First-principles data

formula, symmetry, system, functional, remark, result
TbHoO2(OH)2, "Pm, no. 6", -, r2SCAN meta-GGA, 4f levels left out, E_hull 1 meV per atom; crystallographic density Dx 7.37 g/cm3
Fe5NiSi2, P-4m2, -, SevenNet-l3i5 (machine-learned potential), -, mean atomic volume 11 Å³/atom
CH3NH3C4H5O6, "P1, no. 1", -, r2SCAN+rVV10, -, E_hull 142 meV per atom; E_coh 4.44 eV per atom; crystallographic density Dx 1.59 g/cm3
Dy4Te3S4, "C2/m, no. 12", "missing S atom (V_S), Wyckoff site 4g, x = 0, y = 0.28, z = 0, growth conditions minimizing the defect's E_form", r2SCAN+rVV10 with HSE06 band edges, further charges may be stable, defect formation energy with EF halfway between the VBM and CBM 1.74 eV
amorphous Si-doped TiO2 (11 cation % Si), -, -, r2SCAN+rVV10, a learned potential made the glass; this method failed its lab check; its conductivities tend to be low, Allen–Feldman (AF) thermal conductivity at T = 300 K 1.10 W/m·K; thermal diffusivity (300 K) 0.439 mm²/s
RbK2LaCl6, "R3, no. 146", -, DFT (PBEsol), -, wavenumber of the lowest-lying optical phonon at the Brillouin zone centre (negative if imaginary) 51.79 cm-1; direction-averaged optical dielectric constant 2.463; orientationally averaged refractive index in the long-wavelength limit 1.569; optical anisotropy Δn (ne − no) -0.006
YAm5N6, "C2/m, no. 12", -, r2SCAN meta-GGA, -, calculated fundamental gap including spin–orbit effects 0.00 eV
CsCrP2O7, "P21/c, no. 14", -, r2SCAN+U, -, average Bader charge of Cs 0.90 e; average Bader charge of Cr 2.03 e; average Bader charge of P 3.88 e; average Bader charge of O -1.53 e
Ag5Te6, "C2/m, no. 12", -, r2SCAN+rVV10, -, 4d-projected electron count per Ag site in the occupied bands 9.8; occupied Ag 4d band centre relative to EF -4.75 eV; 5s-projected electron count per Te site in the occupied bands 1.9; occupied Te 5s band centre relative to EF -11.31 eV; 5p-projected electron count per Te site in the occupied bands 4.4; occupied Te 5p band centre relative to EF -2.72 eV
Zn2SnSe4, "P-42m, no. 111", -, HSE06 hybrid DFT, -, calculated bandgap 1.3 eV
BaPt, P63/mmc, -, r2SCAN meta-GGA, -, free-carrier plasma frequency 2.3 eV; rms Fermi velocity √⟨v_F²⟩ 0.53 ×10⁶ m/s; ω_log 7.4 meV; ħω̄_2 8.5 meV; EPC constant λ × second moment of the phonon energy ⟨ω²⟩ 9.1 meV²; phonon energy at 50% of the integrated e-ph coupling strength λ 7.4 meV
zircon-type hafnium silicate, -, La–vacancy defect pair (La_Hf–V_O), HSE06 hybrid DFT, -, Eb (positive means attraction) for EF at the VBM 0.64 eV; Eb (positive means attraction) for EF at midgap 0.79 eV; Eb (positive means attraction) for neutral pair from neutral constituents 3.59 eV